Simulation summary

crystal & symmetry & system & theory & result & expt. \\
\hline
WMoSiGe3 & Amm2 & - & PBEsol+DMFT & electronic heat capacity coefficient γ 1.776 mJ/(mol K²) & - \\
tetragonal ordered Ta$_{0.5}$Nb$_{0.5}$W & P4/mmm, No. 123 & - & PBEsol+DMFT & electronic heat capacity coefficient γ 3.396 mJ/(mol K²) & - \\
VS2 & Cmce & sheet, 4 layers & PBEsol+DMFT & electronic heat capacity coefficient γ 11.205 mJ/(mol K²) & - \\
hexagonal Nb$_3$Te$_4$ & P6$_3$/m, No. 176 & - & PBEsol+DMFT & electronic heat capacity coefficient γ 11.795 mJ/(mol K²) & Sommerfeld coefficient = 18.69 mJ/(mol K²) \\
orthorhombic La$_2$Pt$_6$SiSb & Pmmn, No. 59 & - & DFT-r2SCAN & energy above hull 57 meV/atom; cohesive energy 5.95 eV/atom; states at Fermi level 0.36 per eV per atom; unenhanced Sommerfeld coefficient 8.4 mJ/(mol K²); density 12.7 g/cm³; formation energy with spin-orbit coupling -1.001 eV/atom & - \\
beta-niobium hemicarbide & - & - & DFT-r2SCAN & electron phonon coupling lambda 0.33; three lowest branches share of lambda 22 %; superconducting temperature 0.00 K; superconducting temperature anisotropic 0.00 K; Sommerfeld coefficient with phonon enhancement 3.3 mJ/(K² mol of formula units); states of both spins at Fermi level 0.35 per eV per atom & Nb2C (orthorhombic): Sommerfeld coefficient = 0.84 mJ/(mol K²) (low-temperature specific heat) \\
orthorhombic HfFe$_6$Ga$_6$ & Immm, No. 71 & - & DFT-r2SCAN & energy above hull 0.0 meV/atom; cohesive energy 4.20 eV/atom; states at Fermi level 0.37 per eV per atom; unenhanced Sommerfeld coefficient 11.2 mJ/(mol K²); density 8.60 g/cm³; formation energy with spin-orbit coupling -0.246 eV/atom & - \\
La2In5Ge & Pbam & - & DFT-r2SCAN & energy above hull 29 meV/atom; cohesive energy 3.53 eV/atom; states at Fermi level 0.42 per eV per atom; unenhanced Sommerfeld coefficient 7.84 mJ/(mol K²); density 7.31 g/cm³ & - \\
MnNi2Zn2 & C2/m & - & DFT-r2SCAN & energy above hull 48 meV/atom; cohesive energy 3.30 eV/atom; states at Fermi level 0.40 per eV per atom; unenhanced Sommerfeld coefficient 4.75 mJ/(mol K²); density 8.29 g/cm³ & - \\
orthorhombic LaY$_3$Ga$_2$ & Pmc2$_1$, No. 26 & - & DFT-r2SCAN & energy above hull 31 meV/atom; cohesive energy 4.18 eV/atom; states at Fermi level 0.57 per eV per atom; unenhanced Sommerfeld coefficient 8.10 mJ/(mol K²); density 5.38 g/cm³ & - \\
tetragonal Sc$_2$MgSn & P4/mmm, No. 123 & - & DFT-r2SCAN & energy above hull 40 meV/atom; cohesive energy 3.73 eV/atom; states at Fermi level 0.56 per eV per atom; unenhanced Sommerfeld coefficient 5.24 mJ/(mol K²); density 4.34 g/cm³; formation energy with spin-orbit coupling -0.473 eV/atom & - \\
CsBaVS4 & Pnma & - & r2SCAN+rVV10 & isochoric heat capacity (50 K) 67.2 J/(mol K); isochoric heat capacity (100 K) 109.9 J/(mol K); isochoric heat capacity (200 K) 144.2 J/(mol K); isochoric heat capacity (298 K) 158.2 J/(mol K); isochoric heat capacity (600 K) 170.1 J/(mol K); isochoric heat capacity (1000 K) 172.9 J/(mol K) & - \\